Computed values

1. Pb4SSe3 [R-3m]: MS-PBEl unit cell volume (hexagonal axes) 693.2 Å³, number of formula units Z 3, volume per atom 28.88 Å³